Computed values

compound  space group  method  result
SbNS  P21/c  r2SCAN+rVV10  conventional cell volume (Z = 4) 364.8 Å³
Sc2S2Te  Immm  HSE06 hybrid DFT  conventional cell volume (Z = 2) 251.0 Å³
Ag2Sr2O3  Cc  r2SCAN meta-GGA  conventional cell volume (28 atoms) 534.0 Å³; volume per atom 19.07 Å³
SC16 gallium(III) arsenide  -  bond-order (force field)  conventional cell volume 330.6 Å³; number of formula units Z 8; volume per atom 20.66 Å³
Th2NBiO  P3m1  SevenNet-0 (machine-learned potential)  conventional cell volume 114.3 Å³; number of formula units Z 1
neptunium monophosphide  P-6m2  SevenNet-0 (machine-learned potential)  conventional cell volume 45.06 Å³; number of atoms in the cell 2
AlCuPt2  P4/mmm  HSE06 hybrid DFT  conventional cell volume (Z = 1) 55.06 Å³
NpRbCsO4  I4mm  r2SCAN meta-GGA  conventional cell volume 275.4 Å³; number of formula units Z 2
Hf3SiO8  I-42m  GAM  conventional cell volume 259.0 Å³; number of atoms in the cell 24
Hg3K2Se4  Ibam  r2SCAN+rVV10  conventional cell volume (36 atoms) 1044 Å³
fluorite-type lutetium dihydride  -  MACE-MPA-0 (machine-learned potential)  conventional cell volume 125.7 Å³; number of formula units Z 4
beta′-AlNi2Ti  -  EAM (force field)  conventional cell volume 222.7 Å³; number of formula units Z 4
Nb2W3  C2/m  PET-MAD-S 1.6 (machine-learned potential)  conventional cell volume 167.4 Å³; number of formula units Z 2
Ba3La  Fm-3m  WC  conventional cell volume (16 atoms) 758.6 Å³; volume per atom 47.41 Å³
ZnHg5Se5Te  P3  Stillinger-Weber (force field)  conventional cell volume 336.1 Å³; number of formula units Z 1
copper monosulfide  P42/mmc  r2SCAN meta-GGA  conventional cell volume 71.39 Å³; number of formula units Z 2
Al8N2AsP3Sb2  C2  DFT (PBEsol)  conventional cell volume 612.7 Å³; number of atoms in the cell 32; volume per atom 19.15 Å³
AuPt  Pm-3m  r2SCAN meta-GGA  conventional cell volume 33.27 Å³; number of atoms in the cell 2
Li2Ge2Se5  C2  r2SCAN meta-GGA  conventional cell volume 460.4 Å³; number of atoms in the cell 18
cubic NbSrO3  -  PET-MAD-S 1.6 (machine-learned potential)  conventional cell volume (5 atoms) 65.89 Å³; volume per atom 13.18 Å³
K2Na3LiNi2O4  C222  r2SCAN meta-GGA  conventional cell volume 365.3 Å³; number of atoms in the cell 24; volume per atom 15.22 Å³
InRbCsBr5  Pmmm  DFT (PBEsol)  conventional cell volume 311.4 Å³; number of formula units Z 1
hcp ruthenium metal  P63/mmc  rMS-RPBEl  conventional cell volume 26.93 Å³; number of atoms in the cell 2; volume per atom 13.47 Å³
silver tricyanomethanide  Ima2  SevenNet-l3i5+D3(BJ) (machine-learned potential)  conventional cell volume 493.8 Å³; number of formula units Z 4; volume per atom 15.43 Å³
H8TiN2F6  P-3m1  r2SCAN+D3(BJ)  conventional cell volume 137.0 Å³; number of atoms in the cell 17; volume per atom 8.059 Å³
BAsF6  P1  r2SCAN+rVV10  conventional cell volume (8 atoms) 105.8 Å³
cubic antiperovskite PbCa3O  -  PBE+D3(BJ)  conventional cell volume (5 atoms) 111.0 Å³
SnAuCa2  P4/mmm  OFR2  conventional cell volume (4 atoms) 100.1 Å³
TaTi9Sc8B36  R-3m  r2SCAN meta-GGA  conventional cell volume (hexagonal axes, Z = 3) 1484 Å³
monoclinic cobalt monogermanide  -  SevenNet-0 (machine-learned potential)  conventional cell volume (16 atoms) 212.7 Å³
Mn6Rb5Sb4As2  I4/mmm  DFT (PBE)  conventional cell volume 1127 Å³; number of atoms in the cell 34
HfLa2MgO6  R-3  MACE-MPA-0 (machine-learned potential)  conventional cell volume (hexagonal axes, Z = 3) 398.7 Å³